First-principles data

Formula  Symmetry  Method  Remark  Result
NbTaLi₂O₆  #5  GGA-PBE  -  conventional cell volume 250.8 Å³; number of formula units Z 2
CaLa3Co3C3  Imm2  r²SCAN  -  conventional cell volume (20 atoms) 406.0 Å³
HgZn₅O₆  #12  r2SCAN+D3(BJ)-ATM  -  conventional cell volume 251.0 Å³; number of formula units Z 2
PdGeAs  #216  r²SCAN  -  conventional cell volume 223.2 Å³; number of formula units Z 4; volume per atom 18.60 Å³
ZnRh₂Hf  #47  r²SCAN  -  conventional cell volume 60.84 Å³; number of formula units Z 1; volume per atom 15.21 Å³
Heusler AlZrCo₂  -  r²SCAN  -  conventional cell volume (16 atoms) 224.8 Å³
MnCoO₃  #146  GGA-PBEsol  -  conventional cell volume (hexagonal axes, Z = 6) 258.3 Å³
Ga₂ZnBa₃  #65  r²SCAN  -  conventional cell volume (Z = 2) 406.4 Å³; volume per atom 33.87 Å³
In2GaAlP4  R3m  GFN1-xTB (tight binding)  -  conventional cell volume (hexagonal axes) 573.1 Å³; number of atoms in the cell 24
Er₃Al₅O₁₂ (erbium aluminum garnet)  #230  PBE0  -  conventional cell volume (160 atoms) 1698 Å³; volume per atom 10.61 Å³
MoWS₃Se  #156  GFN1-xTB (tight binding)  doubtful: it relaxed to a cell whose proportions differ from the given one's by over 8%  conventional cell volume 213.0 Å³; number of atoms in the cell 12
H₂Si₂O₃ (hydrogen silsesquioxane)  #183  r2SCAN+rVV10  -  conventional cell volume (7 atoms) 110.1 Å³
CdMg₂BeTe₄  #8  GGA-PBEsol  -  conventional cell volume 486.3 Å³; number of formula units Z 2; volume per atom 30.39 Å³
Ti3Nb3Sn2  R32  GGA-PBE  -  conventional cell volume (hexagonal axes) 442.3 Å³; number of formula units Z 3
Al₂AuSrGe  #107  GGA-PBEsol  -  conventional cell volume (Z = 2) 205.2 Å³
cinnabar (mercury sulfide)  -  r2SCAN+D3(BJ)  -  conventional cell volume (6 atoms) 144.9 Å³
SnZrPb₂O₆  #25  GGA-PBE  -  conventional cell volume (Z = 1) 146.4 Å³
SnGa  #187  r²SCAN  -  conventional cell volume (2 atoms) 46.33 Å³
CoLaSi₂  #63  r²SCAN  -  conventional cell volume 286.2 Å³; number of formula units Z 4
zirconium nickel tin half-Heusler  -  HSE  -  conventional cell volume 226.4 Å³; number of atoms in the cell 12
ReVS₂Te₂  #187  PBE+D3(BJ)  -  conventional cell volume 112.7 Å³; number of atoms in the cell 6
Ca₂Ba₂P₂O  #139  r2SCAN+rVV10  -  conventional cell volume 355.9 Å³; number of atoms in the cell 14
Cu₂CaO₃  #59  SevenNet-0 (machine-learned potential)  -  conventional cell volume 152.7 Å³; number of formula units Z 2
Ti10B5CSi4  Pm  PET-MAD-S 1.6 (machine-learned potential)  -  conventional cell volume (Z = 1) 264.5 Å³
Ni₂YNaO₄  #123  r²SCAN  -  conventional cell volume (Z = 1) 88.40 Å³; volume per atom 11.05 Å³
Ti3C2  P-3m1  vdW-DF3-opt2  -  conventional cell volume (Z = 1) 59.49 Å³
BaSi (barium monosilicide)  #63  GGA-PBEsol  -  conventional cell volume 240.3 Å³; number of atoms in the cell 8
BiO2  C2/c  r²SCAN  -  conventional cell volume 343.2 Å³; number of atoms in the cell 24; volume per atom 14.30 Å³
IrW  #123  OFR2  -  conventional cell volume (2 atoms) 29.59 Å³
SrN₂ (strontium diazenide)  #139  r²SCAN  -  conventional cell volume 90.86 Å³; number of formula units Z 2; volume per atom 15.14 Å³
CdNaP  #216  SCAN+rVV10  -  conventional cell volume (12 atoms) 253.8 Å³; volume per atom 21.15 Å³
Ta₄SiP  #124  r²SCAN  -  conventional cell volume (12 atoms) 188.5 Å³